DFT results

LiPaNpO6 (P-31c) was studied in r2SCAN shifted to the HSE06 gap, where its refractive index at long wavelengths equals 2.21, its electronic permittivity equals 4.90, its refractive index at 589 nm equals 2.29, its birefringence at long wavelengths equals 0.022, its birefringence at 589 nm equals 0.027 and its Abbe number equals 20.
V2O3F (Cmcm) was studied in r2SCAN+U shifted to the HSE06 gap, where its refractive index at long wavelengths equals 2.49, its electronic permittivity equals 6.21, its refractive index at 589 nm equals 3.18, its birefringence at long wavelengths equals 0.204, its birefringence at 589 nm equals 0.375 and its onset of direct absorption at 1 per μm equals 2.07 eV.
Within r2SCAN+rVV10 shifted to the HSE06 gap, Y2SiCl2 (P-3m1) is found to have a refractive index at long wavelengths of 3.61, an electronic permittivity of 13.1, a birefringence at long wavelengths of 1.345, a birefringence at 589 nm of 1.849 and an onset of direct absorption at 1 per μm of 0.82 eV.
Within r2SCAN shifted to the HSE06 gap, Sr2YReO6 double perovskite is found to have a refractive index at long wavelengths of 2.39, an electronic permittivity of 5.71, a refractive index at 589 nm of 1.89, a birefringence at long wavelengths of 0.321, a birefringence at 589 nm of 1.505 and an onset of direct absorption at 1 per μm of 1.53 eV.
K2PtC2 (P-3m1) was studied in r2SCAN shifted to the HSE06 gap + spin-orbit coupling, where its refractive index at long wavelengths equals 2.62, its electronic permittivity equals 6.86, its refractive index at 589 nm equals 2.95, its birefringence at long wavelengths equals 1.658, its birefringence at 589 nm equals 2.315 and its onset of direct absorption at 1 per μm equals 1.37 eV.
FrSbO3 (R-3) was studied in r2SCAN+rVV10 shifted to the HSE06 gap, where its refractive index at long wavelengths equals 1.75, its electronic permittivity equals 3.05, its refractive index at 589 nm equals 1.78, its birefringence at long wavelengths equals 0.006, its birefringence at 589 nm equals 0.007 and its Abbe number equals 38.
Within r2SCAN shifted to the HSE06 gap, Al2Se3 (Cc) is found to have a refractive index at long wavelengths of 2.34, an electronic permittivity of 5.48, a refractive index at 589 nm of 2.46, a birefringence at long wavelengths of 0.034, a birefringence at 589 nm of 0.038 and a Abbe number of 15.
CdInCrS4 (Imma) was studied in r2SCAN shifted to the HSE06 gap, where its refractive index at long wavelengths equals 2.59, its electronic permittivity equals 6.72, its refractive index at 589 nm equals 2.81, its birefringence at long wavelengths equals 0.024, its birefringence at 589 nm equals 0.028 and its onset of direct absorption at 1 per μm equals 2.73 eV.